r2SCAN+rVV10 with HSE06 band edges run on Fm-3m Co2MnSi(110) on P-43m Cu3NbSe4(110) (remark: this method failed a lab check: a barrier's change between two metals on one substrate) finished: barrier height Φ_Bn = 0.95 eV, barrier height Φ_Bp = 1.20 eV
r2SCAN+rVV10 with HSE06 band edges run on orthorhombic NiGe(001)/tetragonal Ag2ZnSnS4(001) interface (remark: this method failed a lab check: a barrier's change between two metals on one substrate) finished: barrier height Φ_Bn = 0.174 eV, barrier height Φ_Bp = 1.15 eV
r2SCAN+rVV10 with HSE06 band edges run on cubic Ag(111)/cubic Li2Se(111) interface (remark: this method failed a lab check: a barrier's change between two metals on one substrate) finished: barrier height Φ_Bn = 1.85 eV, barrier height Φ_Bp = 1.83 eV
r2SCAN with hybrid band edges run on a-Al0.6Ge0.4O1.7 on a GaN substrate (remark: a learned potential made the glass; this method failed a lab check: barrier for electrons) finished: electron barrier height = 1.749 eV